DFT results

Formula; Symmetry; Case; Method; Remark; Result
NiIr2Ga3; #123; -; DFT (r2SCAN); -; "states at the Fermi level per eV per atom of its element (Ni 3d) 0.55; states at the Fermi level per eV per atom of its element (Ir 5d) 0.28; states at the Fermi level per eV per atom of its element (Ga 4s) 0.061; states at the Fermi level per eV per atom of its element (Ga 4p) 0.13"
YSc12In3; #123; -; DFT (r2SCAN); -; "electrons per atom (filled shells, Y 4d) 2.5; band centre from the Fermi level (filled shells, Y 4d) -0.96 eV; electrons per atom (filled shells, Sc 3d) 1.8; band centre from the Fermi level (filled shells, Sc 3d) -0.97 eV; electrons per atom (filled shells, In 5s) 1.3; band centre from the Fermi level (filled shells, In 5s) -5.84 eV"
PbHg2Cl6; #2; -; r2SCAN+rVV10; -; "hole density of states mass 3.4 m_e; effective density of valence states at 300 K 1.6e+20 per cm³; distance to the next valence band 0.49 eV"
CaYSc2Se4; #10; -; DFT (r2SCAN); -; "field gradient Vzz (Ca) -0.15 ×10²¹ V/m²; field gradient's asymmetry (Ca) 0.32; quadrupole coupling size (Ca) 0.152 MHz; highest NQR line (Ca) 0.032 MHz; field gradient Vzz (Y) -0.13 ×10²¹ V/m²; field gradient's asymmetry (Y) 0.43"
La2AuIn; #123; -; DFT (r2SCAN); metallic, and in good metals electrons carry most of the heat; "bulk over shear modulus 2.88; longitudinal sound speed 3.20 km/s; transverse sound speed 1.56 km/s; mean sound speed 1.75 km/s; Debye temperature 170 K; minimum lattice thermal conductivity 0.37 W/(m K)"
Rh(001) on SrO(110); -; -; r2SCAN+rVV10; this method failed a lab check: a work of adhesion's change between two substrates; "work of separation 1.74 J/m²; work of adhesion (at most twice the metal's surface energy) 1.74 J/m²; contact angle 116 degrees"
a-Se0.63Ge0.31Te0.06; -; -; r2SCAN+rVV10; a learned potential made the glass; "electronic dielectric constant 6.56; static dielectric constant 9.92"
Ca3Ga5; #63; n-type conduction; r2SCAN + SOC; The undoped crystal's own electrons and holes change the coefficient by 10 μV/K or more up to 10²¹ per cm³ at 300 K, up to 10²¹ at 600 K and up to 10²¹ at 900 K, and the second set's often at heavier doping and lower temperature too. Those values, of which some even have their sign reversed, hang on the overlap, and on giving electrons and holes the same relaxation time. r2SCAN can close a real gap. HSE06 gives these bands no gap; "Seebeck coefficient at 900 K (doping 1e+18 per cm³) 20 μV/K; Seebeck coefficient at 900 K (doping 1e+19 per cm³) 20 μV/K; Seebeck coefficient at 900 K (doping 1e+20 per cm³) 20 μV/K; Seebeck coefficient at 900 K (doping 1e+21 per cm³) 24 μV/K"
orthorhombic antimony(III) selenide; #62; n-type conduction; r2SCAN + SOC; The undoped crystal's own electrons and holes change the coefficient by 10 μV/K or more up to 10¹⁸ per cm³ at 900 K, and the second set's often at heavier doping and lower temperature too. Those values hang on the gap, and on giving electrons and holes the same relaxation time. r2SCAN usually makes a gap too narrow. HSE06 gives these bands a gap of 1.31 eV; "Seebeck coefficient at 300 K (doping 1e+18 per cm³) -511 μV/K; Seebeck coefficient at 300 K (doping 1e+19 per cm³) -315 μV/K; Seebeck coefficient at 300 K (doping 1e+20 per cm³) -133 μV/K; Seebeck coefficient at 300 K (doping 1e+21 per cm³) -28 μV/K"
a-Ti0.69Nb0.2Si0.06La0.05O2.08; -; -; r2SCAN+rVV10; a learned potential made the glass; "harmonic heat capacity (100 K) 0.223 J/(g K); harmonic heat capacity (150 K) 0.353 J/(g K); harmonic heat capacity (200 K) 0.457 J/(g K); harmonic heat capacity (250 K) 0.535 J/(g K); harmonic heat capacity (300 K) 0.594 J/(g K); harmonic heat capacity (400 K) 0.671 J/(g K)"
KSbB2O6; #9; gap: HSE06, wavelength: 589, thickness: 500; r2SCAN with independent particles and HSE06's gap, where absorption reaches 1 per μm; by direct transitions alone, 0.57 eV above the indirect gap; photon energy at which absorption reaches 1 per μm 5.59 eV
CuHg2AlSe4; #82; copper on the aluminum site, at the allowed chemical potentials that minimize its formation energy; r2SCAN+rVV10 with HSE06 band edges; further charges may be stable; formation energy with Fermi level in mid gap 0.43 eV